DFT results

compound; space group; method; result
monoclinic V6NaO15; Cm; PBE+U; "cell volume V 558.4 Å³; number of formula units Z 2; volume per atom 12.69 Å³"
monoclinic Al3In3P5As; Cm; r²SCAN+D4; "cell volume V 556.1 Å³; number of formula units Z 2"
monoclinic Sn3HfSe8; P2/m; PBE+D3(BJ); cell volume V (Z = 1) 304.1 Å³
monoclinic Mo5Nb2; C2/m; PBEsol; "cell volume V (14 atoms) 222.4 Å³; volume per atom 15.89 Å³"
rhombohedral NbAl2Hf2N5; R-3m; HSE06; "cell volume V (hexagonal axes, 30 atoms) 304.5 Å³; volume per atom 10.15 Å³"
Sr3Cu2Mg2P4; P-3m1; LDA; "cell volume V 226.7 Å³; number of atoms in the cell 11"
monoclinic Ti3Mg4O10; C2; HSE06; "cell volume V 1489 Å³; number of atoms in the cell 136"
monoclinic Zn3HgS2Se2; Pm; PBEsol; "cell volume V 177.5 Å³; number of formula units Z 1; volume per atom 22.19 Å³"
tetragonal AlGaMgSe4; I-4; r²SCAN; cell volume V (Z = 2) 358.7 Å³
monoclinic PtCuSr2O6; P21/c; r²SCAN+U; cell volume V (20 atoms) 246.6 Å³
orthorhombic NiCo2Rh; Pmm2; MACE-MPA-0 (machine-learned potential); "cell volume V 47.65 Å³; number of atoms in the cell 4"
tetragonal BiIn2Sb; P-4m2; PBEsol+D3; "cell volume V (Z = 1) 140.6 Å³; volume per atom 35.14 Å³"
orthorhombic Ag3Cd2Eu; Cmmm; PBEsol; cell volume V (12 atoms) 258.1 Å³
orthorhombic Sc2Se2Te; Immm; PET-OMAD-S+D3(BJ) (machine-learned potential); "cell volume V 242.3 Å³; number of atoms in the cell 10"
monoclinic ReNF; P21/c; PBE; cell volume V (12 atoms) 139.7 Å³
tetragonal Ir9Ta2Hf; P4/mmm; r²SCAN; "cell volume V (Z = 1) 179.6 Å³; volume per atom 14.97 Å³"